Simulation summary

Calculations on monoclinic TeO2 (C2, monoclinic) with r²SCAN (remark: signs depend on the cell's orientation) yield a piezoelectric stress constant (e34) of -1.98 C m⁻² and a piezoelectric stress constant (e36) of 0.18 C m⁻².

With r²SCAN+U and PBEsol+U, we obtain for rhombohedral CoSnO3 (R3c, rhombohedral) (remark: signs depend on the cell's orientation) a piezoelectric stress constant (e15) of 0.11 C m⁻², a piezoelectric stress constant (e22) of 0.07 C m⁻², a piezoelectric stress constant (e31) of -0.31 C m⁻² and a piezoelectric stress constant (e33) of -0.45 C m⁻².